Compound, Space group, System, Functional, Result
V2F5, C2/c, -, r2SCAN+rVV10, density 3.97 g cm⁻³; ΔE vs. competing phases -3 meV/atom; cohesive energy of the solid 5.24 eV per atom; total DOS at the Fermi energy 0.55 per eV per atom
KLaO₆Sn₂, No. 123, uniaxial strain ε = -1.5% along [001], PBE+D3(BJ), electron band mass 0.20 mₑ